Simulation summary

Compound & Symmetry & Method & Result \\
\hline
trigonal AlB3N3As & P3m1 & r2SCAN+D3(BJ) & unit cell volume (Z = 1) 88.08 Å³ \\
orthorhombic Cd(NH2)I & Pmma & optB86b-vdW & unit cell volume 185.1 Å³; number of formula units Z 2 \\
TaMo6Cr & Cm & DFT-PBEsol & cell volume V (48 atoms) 725.3 Å³ \\
Cs2AgInI6 double perovskite & - & PET-OMAD-S (machine-learned potential) & conventional cell volume (40 atoms) 1603 Å³ \\